First-principles data

compound, symmetry, theory, result
trigonal Na₂SrS₂ (sodium strontium sulfide), P-3m1, PET-MAD-S 1.6 (machine-learned potential), unit-cell volume 122.5 Å³; number of atoms in the cell 5
TiWCo4Ru2Al4, Pmm2, GGA-PBEsol, unit-cell volume (Z = 1) 150.0 Å³; volume per atom 12.50 Å³
2H-silicon carbide, -, MACE-MPA-0+D3(BJ) (machine-learned potential), unit-cell volume 41.61 Å³; number of atoms in the cell 4
K2ZnZrS4, F-43m, DFT-LDA, unit-cell volume 1153 Å³; number of atoms in the cell 32